Formula; Space group; System; Functional; Lowest optical-branch frequency at the BZ center (negative for an imaginary mode) [cm⁻¹]
Heusler TaCo2Al; -; -; HSE06; 195.8
PtCuZn; No. 107; -; GGA-PBEsol; 146.5
VWS3Se; No. 156; same cell size and shape as TaWS3Se; rVV10; 20.37
Ba4PCl5; Immm; -; MACE-MPA-0 (machine-learned potential); 37.37
Zn7P; No. 225; -; PET-MAD-S 1.6 (machine-learned potential); -53.77
Y2FeZnO6; R-3; on the lattice of La2FeZnO6; GGA-PBEsol; 128.9
Hf5Pd3; P4/mmm; on the lattice of Hf5Ni3; SevenNet-0 (machine-learned potential); 37.94
V3Sb; No. 223; same cell size and shape as V3Ge; HSE12s; 128.8